Crystal, Symmetry, Theory, Result
orthorhombic diindium triselenide, "Cmc21, no. 36", r2SCAN+rVV10, cell volume 544.4 Å³; number of formula units Z 4; volume per atom 27.22 Å³
Zr3Mo2Si3, P63/mcm, RPBE, conventional cell volume (16 atoms) 278.3 Å³
rhombohedral BST50, "R3m, no. 160", SevenNet-l3i5 (machine-learned potential), conventional cell volume (hexagonal axes) 388.6 Å³; number of atoms in the cell 30; volume per atom 12.95 Å³
Ge4SnS3Te2, I4mm, SevenNet-0 (machine-learned potential), unit cell volume 507.8 Å³; number of atoms in the cell 20
TaSiC2, P63mc, MACE-MPA-0 (machine-learned potential), cell volume (8 atoms) 99.78 Å³
LaScGe, I4/mmm, DFT-r2SCAN, cell volume V (Z = 4) 312.8 Å³
Pt2Ru3, I4/mmm, DFT-PBE, unit cell volume (Z = 2) 144.7 Å³; volume per atom 14.47 Å³
cubic MnNiPbRh, "F-43m, no. 216", RPBE, cell volume (16 atoms) 262.8 Å³